1. Rh₃Cu₂ intermetallic [R-3m, no. 166]: PBEsol+DMFT Sommerfeld coefficient 15.950 mJ/(mol K²)
2. ordered Ta₀.₂₅Nb₀.₇₅ [P2/m, no. 10]: PBEsol+DMFT Sommerfeld coefficient 3.743 mJ/(mol K²)
3. Cr₅Fe intermetallic [Cmmm, no. 65]: PBEsol+DMFT Sommerfeld coefficient 45.612 mJ/(mol K²)
4. Ta₅TiSi₈ (tantalum titanium silicide) [Amm2, no. 38]: PBEsol+DMFT Sommerfeld coefficient 13.69 mJ/(mol K²)
5. Ni3GeSe4 [I-42m]: PBEsol+DMFT Sommerfeld coefficient 20.968 mJ/(mol K²)
6. MnAlPb intermetallic [P4/nmm, no. 129], on the lattice of MnAlGe: PBEsol+DMFT Sommerfeld coefficient 49.35 mJ/(mol K²)
7. Ni₃AuC (nickel gold carbide) [Pm-3m, no. 221]: PBEsol+DMFT Sommerfeld coefficient 36.315 mJ/(mol K²)
8. AuCuBr₆ (gold copper bromide) [P-3, no. 147]: PBEsol+DMFT Sommerfeld coefficient 18.560 mJ/(mol K²)
9. ZrCo2P2 [I4/mmm], (100) surface, 3.7 Å film: PBEsol+DMFT Sommerfeld coefficient 11.120 mJ/(mol K²)
10. Fe₂C (diiron carbide) [I4/mcm, no. 140], at 12 GPa: PBEsol+DMFT Sommerfeld coefficient 29.205 mJ/(mol K²)
11. VMn2As [Fm-3m], (110) surface, 16.0 Å film: PBEsol+DMFT Sommerfeld coefficient 13.276 mJ/(mol K²)
12. MoAlSi (molybdenum aluminum silicide) [Fdd2, no. 43]: PBEsol+DMFT Sommerfeld coefficient 4.608 mJ/(mol K²)
13. Ir2CoPdSi2 [P3m1], -3% biaxial strain in the (0001) plane: PBEsol+DMFT Sommerfeld coefficient 40.446 mJ/(mol K²)
14. HfVNi₄ intermetallic [Pmmn, no. 59]: PBEsol+DMFT Sommerfeld coefficient 9.744 mJ/(mol K²)
15. PdPtSi [P4/nmm]: PBEsol+DMFT Sommerfeld coefficient 1.953 mJ/(mol K²)
16. WMo2O6 [P42/mnm], (100) surface, 7.4 Å film: PBEsol+DMFT Sommerfeld coefficient 15.975 mJ/(mol K²)